First-principles data

crystal & symmetry & theory & result \\
\hline
Mg3SnO4 (magnesium tin oxide) & Cmmm & PBE+D3(BJ) & unit-cell volume (Z = 2) 184.1 Å³ \\
YBiCI2 & P3m1 & r²SCAN+D4 & unit-cell volume 139.2 Å³; number of formula units Z 1 \\
Y-Mg-In compound Y2MgIn & P4/mmm & r²SCAN & unit-cell volume 107.0 Å³; number of formula units Z 1; volume per atom 26.75 Å³ \\
ErO(SeH) & P4/nmm & r²SCAN+rVV10 & unit-cell volume 126.8 Å³; number of formula units Z 2 \\
BPO4 (boron orthophosphate) & Pc & PBE0 & unit-cell volume (Z = 2) 127.4 Å³ \\
SrAu4S3 (strontium gold sulfide) & P4/nmm & r²SCAN & unit-cell volume 401.8 Å³; number of atoms in the cell 16 \\
Co-Cu-Al compound CoCu5Al4 & C2/m & EAM (force field) & unit-cell volume 293.8 Å³; number of formula units Z 2 \\
ZnGeTeO6 & P321 & r²SCAN & unit-cell volume (Z = 3) 284.0 Å³ \\